{"compound": "KHF2 (potassium bifluoride)", "space_group": "P63/mmc, No. 194", "method": "Hartree-Fock", "cell volume (Z = 2) [Å³]": 143.5}
{"compound": "LiBaCuTe2", "space_group": "Fddd, No. 70", "method": "r²SCAN", "volume of the unit cell (80 atoms) [Å³]": 2170}